crystal & space group & functional & unit cell volume [Å³] & number of atoms in the cell \\
\hline
CoAl3O6 & Cm & DFT-r2SCAN & 186.6 & 20 \\
dihafnium nitride & I4_1/amd & SevenNet-0 (machine-learned potential) & 191.3 & 12 \\